Cu2HfTe2S (C2/m); r²SCAN; zz component of the Hf electric-field-gradient tensor in its principal axis system -16.4 ×10²¹ V/m²; Hf quadrupolar asymmetry parameter η_Q 0.09; Hf quadrupolar coupling magnitude 1335 MHz; highest zero-field quadrupole resonance frequency of the Hf nuclei 286 MHz; zz component of the S electric-field-gradient tensor in its principal axis system -8.21 ×10²¹ V/m²; S quadrupolar asymmetry parameter η_Q 0.07
PtBeSi (No. 62); r²SCAN; zz component of the Be electric-field-gradient tensor in its principal axis system 0.42 ×10²¹ V/m²; Be quadrupolar asymmetry parameter η_Q 0.97; Be quadrupolar coupling magnitude 0.532 MHz; highest zero-field quadrupole resonance frequency of the Be nuclei 0.305 MHz; zz component of the Si electric-field-gradient tensor in its principal axis system -0.97 ×10²¹ V/m²
TlCuPSe₃ (No. 14); r²SCAN; zz component of the P electric-field-gradient tensor in its principal axis system -0.30 ×10²¹ V/m²; P quadrupolar asymmetry parameter η_Q 0.67
SrPd₃AgIn (No. 187); r²SCAN; zz component of the Sr electric-field-gradient tensor in its principal axis system 2.28 ×10²¹ V/m²; Sr quadrupolar asymmetry parameter η_Q 0.00; Sr quadrupolar coupling magnitude 16.8 MHz; highest zero-field quadrupole resonance frequency of the Sr nuclei 2.81 MHz; zz component of the Pd electric-field-gradient tensor in its principal axis system -8.43 ×10²¹ V/m²; Pd quadrupolar asymmetry parameter η_Q 0.09
KLi3O2 (P21/c); r²SCAN; zz component of the K electric-field-gradient tensor in its principal axis system -1.65 ×10²¹ V/m²; K quadrupolar asymmetry parameter η_Q 0.43; K quadrupolar coupling magnitude 2.40 MHz; highest zero-field quadrupole resonance frequency of the K nuclei 1.24 MHz
Ag3PS3 (C2/c); r²SCAN; zz component of the P electric-field-gradient tensor in its principal axis system -9.17 ×10²¹ V/m²; P quadrupolar asymmetry parameter η_Q 0.07
Ta₅VIr₂ (No. 115); r²SCAN; zz component of the V electric-field-gradient tensor in its principal axis system -1.61 ×10²¹ V/m²; V quadrupolar asymmetry parameter η_Q 0.00; V quadrupolar coupling magnitude 2.03 MHz; highest zero-field quadrupole resonance frequency of the V nuclei 0.434 MHz
Ti₂FeRu₂Rh₃B₂ (No. 55); r²SCAN; zz component of the Ti electric-field-gradient tensor in its principal axis system 1.84 ×10²¹ V/m²; Ti quadrupolar asymmetry parameter η_Q 0.28; Ti quadrupolar coupling magnitude 11.0 MHz; highest zero-field quadrupole resonance frequency of the Ti nuclei 2.34 MHz; zz component of the Fe electric-field-gradient tensor in its principal axis system 1.36 ×10²¹ V/m²; Fe quadrupolar asymmetry parameter η_Q 0.90
ordered LaPt₂In₀.₅Ga₁.₅ (No. 115); r²SCAN; zz component of the La electric-field-gradient tensor in its principal axis system 6.44 ×10²¹ V/m²; La quadrupolar asymmetry parameter η_Q 0.04; La quadrupolar coupling magnitude 32.1 MHz; highest zero-field quadrupole resonance frequency of the La nuclei 6.88 MHz; zz component of the In electric-field-gradient tensor in its principal axis system -5.94 ×10²¹ V/m²; In quadrupolar asymmetry parameter η_Q 0.00
CsAg2ZrCl8 (P-1); r²SCAN+rVV10; zz component of the Zr electric-field-gradient tensor in its principal axis system -3.43 ×10²¹ V/m²; Zr quadrupolar asymmetry parameter η_Q 0.22; Zr quadrupolar coupling magnitude 14.6 MHz; highest zero-field quadrupole resonance frequency of the Zr nuclei 4.34 MHz
ScSnMoO₆ (No. 102); r²SCAN+U; zz component of the Mo electric-field-gradient tensor in its principal axis system 7.96 ×10²¹ V/m²; Mo quadrupolar asymmetry parameter η_Q 0.77; Mo quadrupolar coupling magnitude 4.23 MHz; highest zero-field quadrupole resonance frequency of the Mo nuclei 1.16 MHz
PdRe2O8 (P-3); r²SCAN+rVV10; zz component of the Re electric-field-gradient tensor in its principal axis system -3.26 ×10²¹ V/m²; Re quadrupolar asymmetry parameter η_Q 0.00; Re quadrupolar coupling magnitude 153 MHz; highest zero-field quadrupole resonance frequency of the Re nuclei 45.9 MHz